Mg3Hf2ZrN6 in C2/m, (111) surface, ending in MgHfN2 over MgZrN2, from the bulk band edges by r²SCAN -> VBM depth below vacuum 4.5 eV
ZrBa4O6 in R-3c by r²SCAN -> computed band-gap energy 3.6 eV
Sn2Ga3RuY3 in P-62m by r²SCAN -> maximum ρλ over the transport axes 77.0 ×10⁻¹⁶ Ω m²
MnNaCl4 in C2/c by r2SCAN+U+rVV10 -> effective electron mass at 5° to the a direction 2.5 m_e, me* along b 14 m_e, effective electron mass at 5° to the ab-plane normal 28 m_e